First-principles data

When B4 Ir4 Y1 (#86) is calculated with HSE06 + SOC, the 300 K conductivity-to-relaxation-time ratio (undoped) is 110 ×10¹⁸ per Ω m s, the 600 K conductivity-to-relaxation-time ratio (undoped) is 110 ×10¹⁸ per Ω m s and the 900 K conductivity-to-relaxation-time ratio (undoped) is 110 ×10¹⁸ per Ω m s.